Computed values

Formula & Symmetry & Case & Theory & Remark & Result \\
\hline
LiZnAs & R-3m & - & BEEF-vdW & - & electron band mass 0.07 m_e \\
amorphous Ta2O5 & - & Y on Ta's site, mean over sites & DFT-HSE06 & this method failed its lab check; a learned potential made the glass & (-1/0) defect level above the top of the valence band 2.39 eV; (-1/0) defect level below the bottom of the conduction band 2.49 eV; (-2/-1) defect level above the top of the valence band 1.31 eV; (-2/-1) defect level below the bottom of the conduction band 3.58 eV; (-2/0) defect level above the top of the valence band 1.85 eV; (-2/0) defect level below the bottom of the conduction band 3.03 eV \\